DFT results

rigid-ion Morse (force field) predicts that SnZnSc2O6 [No. 187] has a cell volume V of 123.0 Å³, a number of formula units Z of 1 and a volume per atom of 12.30 Å³. GGA-PBEsol gives Sr3Bi2 [R-3c] a volume of the unit cell (hexagonal axes, Z = 6) of 1343 Å³. r²SCAN gives Ga3RuDy [No. 221] a unit cell volume (15 atoms) of 258.9 Å³. r²SCAN gives SmLi3As2 [No. 164] a unit cell volume of 108.2 Å³ and a number of atoms in the cell of 6. GGA-PBEsol predicts that ZrGa2SrO6 [No. 155] has a volume of the unit cell (hexagonal axes, 30 atoms) of 332.4 Å³. PET-MAD-S 1.6 (machine-learned potential) predicts that sodium hexafluoroarsenate [No. 225] has a cell volume of 509.0 Å³ and a number of atoms in the cell of 32. MACE-MPA-0 (machine-learned potential) gives Al2InB2Sb4P [No. 44] a unit cell volume (20 atoms) of 480.2 Å³. r²SCAN gives NaCaAs [P4/nmm] a unit cell volume of 147.2 Å³ and a number of formula units Z of 2. GGA-PBE gives Al2GaY3Li3 [No. 189] a cell volume V (9 atoms) of 198.5 Å³. PET-OMAD-S (machine-learned potential) predicts that WLu6O12 [No. 148] has a unit cell volume (hexagonal axes) of 734.4 Å³ and a number of formula units Z of 3. MS1 gives Al2Ni [No. 140] a unit cell volume of 163.9 Å³ and a number of atoms in the cell of 12. GFN1-xTB (tight binding) predicts that Co8GeSi7 [R3] has a volume of the conventional unit cell (hexagonal axes, 48 atoms) of 554.5 Å³ and a volume per atom of 11.55 Å³. GGA-PBEsol gives Sn2Ca4SeS7 [No. 6] a cell volume V of 316.4 Å³, a number of formula units Z of 1 and a volume per atom of 22.60 Å³. r²SCAN predicts that Pd8As2S [No. 12] has a volume of the unit cell of 337.0 Å³ and a number of atoms in the cell of 22. GGA-PBE gives vacancy-ordered double perovskite Cs2PtBr6 [Fm-3m] a conventional cell volume (Z = 4) of 1351 Å³. LDA gives neodymium(III) telluride [No. 62] a unit cell volume of 610.0 Å³, a number of atoms in the cell of 20 and a volume per atom of 30.50 Å³. r²SCAN gives Pt2BaO4 [No. 2] a cell volume V of 201.5 Å³, a number of formula units Z of 2 and a volume per atom of 14.39 Å³. MACE-MPA-0 (machine-learned potential) predicts that WV [No. 65] has a unit cell volume of 59.72 Å³, a number of atoms in the cell of 4 and a volume per atom of 14.93 Å³. MS0 gives lanthanum hexaboride [No. 221] a unit cell volume (Z = 1) of 71.02 Å³. r2SCAN+rVV10 gives Ag3TeSe2 [No. 11] a unit cell volume of 291.7 Å³ and a number of atoms in the cell of 12. r²SCAN gives Cu3Ba2 [No. 166] a unit cell volume (hexagonal axes) of 431.1 Å³ and a number of formula units Z of 3. GGA-PBEsol predicts that In4Pt2Ac [No. 62] has a unit-cell volume of 624.4 Å³, a number of formula units Z of 4 and a volume per atom of 22.30 Å³. r2SCAN+rVV10 predicts that YAlO3 [R-3c] has a volume of the unit cell (hexagonal axes, Z = 6) of 300.6 Å³. SCAN predicts that PbMgKCs [No. 40] has a volume of the conventional unit cell (Z = 4) of 708.7 Å³ and a volume per atom of 44.30 Å³. r²SCAN gives KGeSiH [No. 12] a unit cell volume of 332.6 Å³ and a number of formula units Z of 4. PBE+D3(BJ) predicts that GaInTe2 [No. 160] has a cell volume V (hexagonal axes) of 389.5 Å³ and a number of formula units Z of 3. r²SCAN gives Ru3AgCu2 [P4/mmm] a volume of the unit cell of 81.60 Å³ and a number of formula units Z of 1. r2SCAN+SOC predicts that In2Zn2SrBa [No. 8] has a volume of the unit cell of 337.1 Å³ and a number of atoms in the cell of 12. r²SCAN predicts that Ni5SrP3 [No. 63] has a unit cell volume of 482.8 Å³, a number of atoms in the cell of 36 and a volume per atom of 13.41 Å³. HSEsol gives Ga16BeMg7Te16Se16 [No. 5] a conventional cell volume of 3101 Å³ and a number of formula units Z of 2. r2SCAN+D4 predicts that W12Te2Se11S11 [P31m] has a cell volume V (36 atoms) of 724.3 Å³. rVV10 predicts that orthorhombic GeS [Pnma] has a volume of the conventional unit cell of 176.5 Å³, a number of atoms in the cell of 8 and a volume per atom of 22.06 Å³.